Computed values

vdW-DF3-opt2 gives B2 LaAg a cell volume (Z = 1) of 54.06 Å³ and a volume per atom of 27.03 Å³.
PBE predicts that LiAlCl4 [P-42c] has a cell volume (12 atoms) of 333.7 Å³ and a volume per atom of 27.80 Å³.
r2SCAN gives RbAgInF6 [C2] a cell volume (Z = 2) of 345.4 Å³.
r2SCAN predicts that CdCr2S3 [Cc] has a cell volume (Z = 4) of 531.4 Å³.
PBE predicts that IrCoSi2 [P21] has a cell volume of 98.39 Å³ and a number of formula units Z of 2.
r2SCAN predicts that Sc5NpN6 [C2/m] has a cell volume of 288.7 Å³ and a number of atoms in the cell of 24.
r2SCAN predicts that KV8O14 [Pmc21] has a cell volume (46 atoms) of 477.9 Å³.
r2SCAN+rVV10 gives KCu2TaSe4 [Ama2] a cell volume (32 atoms) of 810.9 Å³ and a volume per atom of 25.34 Å³.